DFT results

I1 P1 Sr2 (No. 166) was studied in r2SCAN+rVV10, where its conventional cell volume (hexagonal axes) equals 409.6 Å³ and its number of formula units Z equals 3.

Within DFT (r2SCAN), chalcopyrite BeSiN2 is found to have a cell volume V (16 atoms) of 133.4 Å³.

Within DFT-PBEsol, Mg4SeTe3 (P-4m2) is found to have a cell volume of 251.4 Å³ and a number of formula units Z of 1.

Within PET-MAD-S 1.6 (machine-learned potential), As1 In3 P2 (No. 44) is found to have a cell volume of 319.1 Å³ and a number of atoms in the cell of 12.

Within hybrid DFT (HSE06), ordered Cs0.5K0.25Rb0.25CaBi (No. 107) is found to have a unit cell volume of 1060 Å³, a number of atoms in the cell of 24 and a volume per atom of 44.16 Å³.

rock-salt YSb (Fm-3m) was studied in MS2, where its cell volume V (Z = 4) equals 235.4 Å³.

Within DFT (LDA), WRuNi2 (P4/mmm) is found to have a unit cell volume (Z = 1) of 48.17 Å³.

Within GFN1-xTB (tight binding), Co2 Ni1 Ru1 Si8 (No. 12) is found to have a conventional cell volume of 349.6 Å³ and a number of atoms in the cell of 24.

Ca1 O5 Pt1 Si1 (No. 19) was studied in DFT (r2SCAN), where its unit-cell volume equals 388.5 Å³ and its number of formula units Z equals 4.

Within PET-MAD-S 1.6 (machine-learned potential), ordered AlAs0.75Sb0.25 (No. 38) is found to have a volume of the conventional unit cell of 392.3 Å³ and a number of atoms in the cell of 16.

Nb1 Si2 Ti1 (No. 38) was studied in hybrid DFT (HSE06), where its unit-cell volume (Z = 2) equals 118.8 Å³.

Within DFT-PBE, Cl6 Mg1 Mn1 (No. 148) is found to have a unit cell volume (hexagonal axes, Z = 3) of 537.8 Å³ and a volume per atom of 22.41 Å³.

Within r2SCAN+D3(BJ), Br2 Nb1 S2 (No. 12) is found to have a volume of the conventional unit cell (20 atoms) of 486.2 Å³ and a volume per atom of 24.31 Å³.

AlW7 (Cmmm) was studied in DFT (r2SCAN), where its volume of the unit cell (Z = 2) equals 252.1 Å³.

Within optB86b-vdW, Mg1 Ni1 Zn1 (No. 74) is found to have a unit cell volume (Z = 4) of 171.7 Å³.

Al1 C2 W3 (No. 194) was studied in LAK, where its unit cell volume equals 151.0 Å³, its number of formula units Z equals 2 and its volume per atom equals 12.59 Å³.